DFT results

With r2SCAN, we obtain for TmRu2Ge2 (thulium ruthenium germanide) [I4/mmm] an interband imaginary permittivity ε″ at 3 eV of 9.6 and an interband imaginary permittivity ε″ at 5 eV of 9.4. Calculations on the Ca-Pt-Au-Al compound CaPtAuAl2 [P4/nmm] with r2SCAN yield an interband imaginary permittivity ε″ at 0.5 eV of 81, an interband imaginary permittivity ε″ at 0.75 eV of 71, an interband imaginary permittivity ε″ at 1 eV of 46, an interband imaginary permittivity ε″ at 1.25 eV of 32, an interband imaginary permittivity ε″ at 1.5 eV of 22 and an interband imaginary permittivity ε″ at 2 eV of 12. With r2SCAN, we obtain for CaScSi2 (calcium scandium silicide) [Amm2] an interband imaginary permittivity ε″ at 0.5 eV of 21, an interband imaginary permittivity ε″ at 0.75 eV of 24, an interband imaginary permittivity ε″ at 1 eV of 17, an interband imaginary permittivity ε″ at 1.25 eV of 9.0, an interband imaginary permittivity ε″ at 1.5 eV of 9.9 and an interband imaginary permittivity ε″ at 2 eV of 11. With r2SCAN, we obtain for the Sr-Pd-In compound SrPd2In3 [Cmcm] an interband imaginary permittivity ε″ at 3 eV of 9.4 and an interband imaginary permittivity ε″ at 5 eV of 5.1.